Calculated properties

WC run on Mg2WAu3 intermetallic in P4/mmm finished: unit cell volume = 101.4 Å³, number of formula units Z = 1
PBEsol run on Ga2Al2NP3 in Cm finished: volume of the unit cell = 278.4 Å³, number of atoms in the cell = 16
r2SCAN run on Cs3MgIBr4 in I4/mcm finished: cell volume V (Z = 4) = 1536 Å³, volume per atom = 42.66 Å³
HSE06 run on NaLuS2 in R-3m finished: volume of the unit cell (hexagonal axes) = 262.2 Å³, number of formula units Z = 3, volume per atom = 21.85 Å³
r2SCAN run on magnesium osmium hydride Mg3OsH6 in Cc finished: cell volume = 416.0 Å³, number of atoms in the cell = 40, volume per atom = 10.40 Å³
r²SCAN+rVV10 run on lead zirconium titanium oxide Pb5ZrTi4O15 in Cmm2 finished: volume of the conventional unit cell = 652.5 Å³, number of atoms in the cell = 50
HSE06 run on 6H hexagonal perovskite Ba3SrTa2O9 finished: volume of the conventional unit cell (Z = 2) = 496.9 Å³
r2SCAN run on Th4Ir7Cu intermetallic in R-3m finished: volume of the conventional unit cell (hexagonal axes, Z = 3) = 668.9 Å³
SevenNet-0 (machine-learned potential) run on KAsSeO6 in P312 finished: volume of the unit cell = 127.3 Å³, number of atoms in the cell = 9
vdW-DF2 run on Ca2AsCl in P4/mmm finished: volume of the unit cell (4 atoms) = 109.4 Å³
PET-OMAD-S (machine-learned potential) run on zirconium tantalum silicide ZrTaSi2 in Pmmn finished: unit-cell volume = 133.0 Å³, number of formula units Z = 2
MACE-MPA-0 (machine-learned potential) run on Ca2ZrSnPN3 in Pm finished: unit cell volume = 125.5 Å³, number of formula units Z = 1, volume per atom = 15.68 Å³
r²SCAN+rVV10 run on potassium bismuth sulfide KBiS2 in C2/c finished: unit cell volume = 463.0 Å³, number of atoms in the cell = 16
revTPSS run on barium lead titanium oxide BaPbTi2O6 in Amm2 finished: unit cell volume = 254.5 Å³, number of atoms in the cell = 20
PET-MAD-S 1.6 (machine-learned potential) run on lanthanum niobium oxide La3NbO7 in Cmcm finished: cell volume = 654.1 Å³, number of atoms in the cell = 44, volume per atom = 14.87 Å³
vdW-DF-cx run on F in Cmce (remark: doubtful: it relaxed to a cell whose proportions differ from the given one's by over 8%) finished: cell volume = 115.7 Å³, number of atoms in the cell = 8, volume per atom = 14.47 Å³